crystal  symmetry  system  method  four-phonon scattering rate normalized to the total rate for heat-carrying phonons at 300 K (BTE with MLP force constants) [%]  MLIP-BTE mean free path Λ50 at 50% thermal conductivity accumulation at 300 K [nm]  lattice thermal conductivity κa at 300 K (Boltzmann transport, ML potential) [W/(m K)]  lattice thermal conductivity along the b axis at 300 K from the Boltzmann transport equation with a machine-learning potential [W/(m K)]  phonon thermal conductivity along the c axis at 300 K from the BTE with an ML potential [W/(m K)]
LiLuMg4S6  Fddd  temperature: 300  Boltzmann equation in PET-MAD, on a structure that the potential relaxed and DFT didn't  8.0  95.6  4.03  3.42  4.03